First-principles data

Formula  Space group  System  Functional  Result
hexagonal Mo3WN4  P-6m2  under uniaxial strain of +1.6% in the [11-20] direction  r2SCAN meta-GGA  lattice constant c 2.845 Å; theoretical density 10.73 g cm⁻³; mean nearest-neighbour distance 2.161 Å; shortest W–neighbor distance in the first coordination shell 2.161 Å; longest W bond length in the first coordination shell 2.174 Å; average Poisson strain -0.357 %
tetragonal In2Au2Sn3  I4/mmm  under uniaxial strain of +0.5% in the [010] direction  DFT (PBEsol)  lattice constant c 29.48 Å; theoretical density 10.11 g cm⁻³; mean nearest-neighbour distance 3.062 Å; shortest In–neighbor distance in the first coordination shell 2.952 Å; longest In bond length in the first coordination shell 3.738 Å